Task: estimate the DFT-r2SCAN result for ordered PdSn0.5Si0.5 (space group Pmn21).
Answer: Pd–Si nearest-neighbor distance 2.45 Å and Pd–Sn nearest-neighbor distance 2.71 Å

Task: estimate the DFT-r2SCAN result for Ba3Gd4O9 (space group R3).
Answer: calculated Eg of the non-polar reference phase 3.53 eV

Q: What does PET-OMAD-S (machine-learned potential) give for AgCu intermetallic (space group P4/mmm)?
A: The bulk elastic modulus is 131 GPa.

Q: What does r2SCAN+rVV10 give for tetragonal Ga2AsP (100) [zincblende (110)] with a cubic BaNbO3 (110) overlayer (remark: this method failed a lab check: work of separation)?
A: The W_sep is 1.32 J/m^2.

Q: What does DFT-r2SCAN give for UNi4Al (space group F-43m)?
A: The U local moment is 1.39 μ_B and the Ni local moment is -0.31 μ_B.

Q: What does DFT-HSE06 give for N on O's site in amorphous LaAlO3 (remark: this method missed its lab check; a learned potential made the glass)?
A: The σ[ε_vert(0→-1) − E_VBM] over sites is 0.30 eV and the σ[ε_vert(-1→0) − E_VBM] over sites is 0.17 eV.

Q: What does HSE06+SOC give for conduction electrons in RbLi2(NH2)3 (space group Cmcm)?
A: The maximum power factor per unit relaxation time (PF/τ) at 300 K is 2.9 ×10¹⁰ W/(m K² s), the maximum power factor per unit relaxation time (PF/τ) at 600 K is 8.0 ×10¹⁰ W/(m K² s) and the maximum power factor per unit relaxation time (PF/τ) at 900 K is 14 ×10¹⁰ W/(m K² s).

Q: What does DFT (LDA) give for MgHgGe2As4 (space group I-4) (-1.2% uniaxial deformation along [001])?
A: The calculated VBM–CBM gap is 0.0 eV.

Q: What does DFT-r2SCAN give for Ba2O(SO4) (space group C2/m)?
A: The electric field gradient (EFG) Vzz at sulfur nuclei is -0.86 ×10²¹ V/m², the asymmetry parameter of the electric field gradient at S is 0.55, the magnitude of the S quadrupole coupling constant is 1.45 MHz and the highest ν_NQR(S) is 0.759 MHz.

Task: estimate the r2SCAN+rVV10 with HSE06 band edges result for Y_Ba in barium yttrium silver selenide (BaYAgSe3) (space group Cmcm).
Answer: ε(0/+) − Ev 2.03 eV and Ec − ε(0/+) 0.04 eV

Task: estimate the HSE06+D3 result for nitrogen (space group Immm) (remark: doubtful).
Answer: reciprocal of the direction-averaged inverse hole effective mass 5.730 m_e

Task: estimate the HSE06+SOC result for conduction electrons in double perovskite Ba2ZnMoO6.
Answer: Seebeck coefficient at 900 K and a carrier concentration of 1e+18 cm⁻³ -780 μV K⁻¹, Seebeck coefficient at 900 K and a carrier concentration of 1e+19 cm⁻³ -581 μV K⁻¹, Seebeck coefficient at 900 K and a carrier concentration of 1e+20 cm⁻³ -384 μV K⁻¹ and Seebeck coefficient at 900 K and a carrier concentration of 1e+21 cm⁻³ -191 μV K⁻¹

Q: What does r2SCAN+rVV10 give for monoclinic Ta2O5 (100) with a columbite-type MgNb2O6 (100) overlayer?
A: The W_sep is 1.64 J/m^2, the shortest interatomic distance across the interface is 2.04 Å and the potential step due to the interface dipole is -2.21 eV.

Q: What does DFT-r2SCAN give for BaCu2GeS4 (space group P3121) (at T = 300 K)?
A: The lattice thermal conductivity along the a axis within a single 100 nm grain is 1.2 W/mK, the lattice contribution to the thermal conductivity along b within one grain of size 100 nm is 1.2 W/mK and the lattice thermal conductivity κL of an individual 100 nm crystallite along the c axis is 1.1 W/mK.

Q: What does r2SCAN+rVV10 give for C11H11CuNO7 (space group P-1)?
A: The nitrogen 2p occupation number per atom is 3.5, the band center ε_2p − E_VBM of occupied N states is -5.12 eV, the hydrogen 1s occupation number per atom is 0.5, the band center ε_1s − E_VBM of occupied H states is -6.52 eV, the copper 3d occupation number per atom is 9.2 and the band center ε_3d − E_VBM of occupied Cu states is -1.84 eV.

Task: estimate the DFT-r2SCAN result for CrPt2 (space group I4/mmm).
Answer: atomic volume 15 Å^3/atom